First-principles data

PET-OMAD-S (machine-learned potential) gives bcc chromium (6 GPa) a bulk modulus of 274 GPa. As measured, Cr (Im-3m) at ambient pressure has a bulk modulus of 160.2 GPa. PBE+D3(BJ) predicts that silicon carbide (SiC) [Cmmm] ([010], [100] shear strain component = +6.75%) has a modulus of rigidity (Hill average) of 56.92 GPa, a Young's modulus E in the Hill approximation of 146.3 GPa, an E_strain of 2.749 meV per atom, a shear stress of 0.971 GPa and a Poisson's ratio (Voigt–Reuss–Hill average) of 0.286. As measured, unstrained SiC (hexagonal (α), P63mc) has a shear modulus of 168.3 GPa (293 K). As measured, unstrained SiC (α (6H), P63mc) has a Young's modulus of 450 GPa. As measured, unstrained SiC (α (mainly 6H), P63mc) has a Poisson's ratio of 0.16 (ceramic, hot-pressed, Al-based sintering aid, ultrasonic wave speeds). r2SCAN gives Nb2O5 [Cmmm] (no spin) a density of 4.56 g/cc and an atomization energy per atom of 6.73 eV atom⁻¹. As measured, Nb2O5 (phase not stated) has a density of 4.5 g/cm³ and a cohesive energy of 6.85 eV per atom (atomization enthalpy at 298 K, from measured heats, thermochemical cycle). r2SCAN gives silver iron sulfide (AgFeS2) [P1] a density of 4.54 g/cc, a signed distance to the hull of all other phases (positive above) of 44 meV per atom and an atomization energy per atom of 3.76 eV atom⁻¹. In experiments on AgFeS2 (lenaite, I-42d), the density is 4.6 g/cm³. r2SCAN predicts that Hg5 Mg1 Zn2 [Amm2] has a formation enthalpy of 0.04 eV atom⁻¹. PBEsol gives N4 V1 W3 [P-6m2] a computed VBM–CBM gap of 0.00 eV. r2SCAN gives B2 Be1 C4 [Cm] a density of 2.30 g/cc, a signed distance to the hull of all other phases (positive above) of 99 meV per atom and an atomization energy per atom of 6.67 eV atom⁻¹. PBEsol gives zinc-blende CdS [F-43m] (-0.75% biaxial strain in the (111) plane) a bulk modulus of 64 GPa. Experimentally, unstrained CdS (hexagonal, P63mc) has a bulk modulus of 59 GPa (polycrystal, 293 K).